Calculated properties

compound & space group & functional & result \\
\hline
KZn₂Bi₂ & No. 139 & r2SCAN+rVV10, for the best-conducting or the mean polarisation & lowest plasmon excitation energy (polarization-averaged or polarized along the best-conducting direction) 1.72 eV \\
Ca$_{6}$SiN$_{2}$Se & R32, #155 & a calculation of effective masses (r2SCAN on HSE06's structure, without spin-orbit coupling) & m$_{h}$* along the lightest direction 0.39 mₑ; largest principal effective mass of holes 0.43 mₑ; energy separation to the next band at the valence band maximum 0.03 eV; minimum CB to CB+1 separation ΔE$_{min}$ around the CBM 0.00 eV; minimum energy spacing between the highest and second-highest valence bands near the band edge 0.01 eV; mean m* of the heavier charge carrier (r²SCAN) 0.42 mₑ \\
RbNa$_{3}$Mg$_{4}$F$_{12}$ & R3, #146 & r2SCAN, of the electrons alone, at long wavelengths & refractive index 1.399; n$_{max}$ − n$_{min}$ 0.003 \\
K₂RhHfO₆ & No. 225 & r2SCAN & ρ 5.95 g/cm^3; cohesion energy 4.99 eV atom⁻¹; DOS(E$_{F}$) 0.106 per eV per atom \\
BaLa$_{2}$Se$_{4}$ & I$\bar{4}$2d, #122 & r2SCAN+rVV10 & magnetic moment 0.00 μB/atom \\
Ta$_{3}$InC & Pm$\bar{3}$m, #221 & PBEsol & calculated bandgap 0.00 eV \\
Ta$_{3}$NbC$_{4}$ & I4/mmm, #139 & PBEsol & lowest optical-branch frequency at the BZ center (negative for an imaginary mode) 139.2 1/cm \\
ZrRh$_{6}$Si$_{4}$ & P$\bar{6}$m2, #187 & isotropic Eliashberg theory in PBEsol & superconducting critical temperature T$_{c}$ from the isotropic Eliashberg equations 0.0 K \\
CsIn$_{4}$AlTe$_{8}$ & C2/m, #12 & r2SCAN+rVV10 & calculated direct gap E$_{g}$^dir 0.76 eV \\
LuAgF$_{4}$ & P$\bar{6}$, #174 & HSE06 & calculated bandgap 4.54 eV \\
CuBeSi & F-43m & r2SCAN & ρ 4.46 g/cm^3; decomposition energy ΔE$_{d}$ (compound minus competing phases) 155 meV atom⁻¹; cohesion energy 4.06 eV atom⁻¹; DOS(E$_{F}$) 0.25 per eV per atom \\
IrSiS & P2$_{1}$/c, #14 & HSE06 & calculated bandgap 0.52 eV \\